optB86b-vdW+U gives MgZn₂Sn₃O₆ in #42 (remark: doubtful: it includes the strain energy of another functional's geometry) a ΔH_mix relative to MgSnO₂ (I4mm) and ZnSnO₂ (I4mm) of 6.647 meV per atom.